First-principles data

## La2IrI2 in R-3m, (0001) surface
r2SCAN results
adsorption energy of CO by r2SCAN: -0.03 eV